DFT results

1. hexagonal Cr4AlGeC2 (space group P-6m2): r2SCAN meta-GGA density 6.06 g/cm³, formation energy with respect to competing phases 8 meV per atom, Fermi-level density of states 0.47 per eV per atom